compound; space group; functional; result
Mg4Ag2In3; P-1; r²SCAN; "cell volume 187.7 Å³; number of formula units Z 1"
HfMoCP; P3m1; r²SCAN; "cell volume (4 atoms) 54.97 Å³; volume per atom 13.74 Å³"